First-principles data

Compound, Symmetry, Theory, Remark, Net moment per formula unit [μB]
CoPtCu2, P4mm, HSE06, another spin order may be lower, 2.33
OH2I3Cl, P21, r2SCAN+D4, -, 0.00
NbAu2Co, P4/mmm, HSE06, doubtful: the cell isn't fully relaxed; another spin order may be lower, 2.30
Th3Ru2Al4, P-6, r²SCAN, -, 0.00